First-principles data

Sr3TaN3 [P63/m] by r²SCAN => energy above hull 92 meV/atom, cohesive energy 5.03 eV/atom, density 5.44 g/cm³, formation energy with spin-orbit coupling -1.070 eV/atom